DFT results

CoNiSi2 (Pmn21) was studied in PET-OMat-S (machine-learned potential), where its volume of the unit cell (Z = 2) equals 95.44 Å³ and its volume per atom equals 11.93 Å³.

Within SCAN, monoclinic HfNbO₄ (P2₁, No. 4) is found to have a volume of the unit cell of 134.3 Å³ and a number of atoms in the cell of 12.

Within r2SCAN+rVV10, rhombohedral NaMgCl₃ (R3c, No. 161) is found to have a volume of the unit cell (hexagonal axes, Z = 6) of 657.0 Å³ and a volume per atom of 21.90 Å³.

Within DFT-r2SCAN, tetragonal KIF₄ (I4/mcm, No. 140) is found to have a volume of the unit cell (24 atoms) of 456.2 Å³.